Simulation summary

At the DFT (r2SCAN) level, SiSn₃ (P222₁) shows a cell volume (80 atoms) of 2489 Å³. According to DFT (r2SCAN), Ag₅Pt₇ (C2/m) has a cell volume (24 atoms) of 381.0 Å³ and a volume per atom of 15.87 Å³. According to SevenNet-l3i5 (machine-learned potential), L12 Fe₃Ni has a cell volume (4 atoms) of 46.35 Å³. According to DFT (r2SCAN), Cu₄V₅ (Fmmm) has a cell volume (Z = 4) of 448.6 Å³ and a volume per atom of 12.46 Å³. At the DFT (PBEsol) level, Hf₂IMgN₃ (P4/mmm) shows a cell volume (Z = 1) of 103.0 Å³. According to DFT (PBE), CoIn₃ (P4₂/mnm) has a cell volume (Z = 4) of 339.4 Å³ and a volume per atom of 21.21 Å³. At the optB88-vdW level, Ag₂Al₈RhTi (P422) shows a cell volume of 214.8 Å³ and a number of atoms in the cell of 12. At the MACE-MPA-0 (machine-learned potential) level, AuLiMoSe₄ (I4̄) shows a cell volume of 406.1 Å³ and a number of formula units Z of 2.